Calculated properties

[r2SCAN] orthorhombic BaCuAl₂ (Cmcm, no. 63): unit-cell volume = 380.6 Å³, number of atoms in the cell = 16